Q: What does HSE06 give for tetragonal Na9 Nb1 O16 Sm6 (P-42m, tetragonal)?
A: The density ρ is 5.40 g/cm³ and the energy above the convex hull of competing phases is 7 meV/atom.

Task: estimate the r2SCAN result for orthorhombic Ge1 Ti1 (Cmcm, orthorhombic).
Answer: density ρ 6.26 g/cm³, energy above the convex hull of competing phases 39 meV/atom, cohesive energy E_c 4.90 eV/atom and DOS at E_F 0.45 per eV per atom
Experiment gives Ge1 Ti1 (orthorhombic, Pmm2) a density of 5.86 g/cm³.

Q: What does r²SCAN+D4 give for monoclinic Cl2 Te11 (C2, monoclinic)?
A: The density ρ is 5.49 g/cm³ and the energy above the convex hull of competing phases is 49 meV/atom.

Task: estimate the r²SCAN+rVV10 result for tetragonal In1 K1 Te2 (I4/mcm, tetragonal).
Answer: density ρ 5.01 g/cm³, energy above the convex hull of competing phases -98 meV/atom and cohesive energy E_c 3.03 eV/atom